At the DFT-r2SCAN level, O4 Si1 Sm2 Te1 (No. 57) shows a ΔHf of -3.18 eV/atom.

At the SevenNet-l3i5 (machine-learned potential) level, F6 Re1 Sn1 (No. 148) shows a bulk modulus B of 7 GPa.